MnGa2O4 [C2/m] by BEEF-vdW (remark: not the ground state) -> total spin moment per formula unit 5.00 μB
Co5Ge3 [P63/mcm, no. 193] by LDA (remark: another spin order may be lower) -> total spin moment per formula unit 2.71 μB
GdSi [Pnma, no. 62] by optB86b-vdW (remark: in its own antiferromagnetic order) -> total spin moment per formula unit 0.00 μB
Ho5Ni19P12 [P-62m, no. 189] by r²SCAN (remark: 4f moments left out) -> total spin moment per formula unit 0.00 μB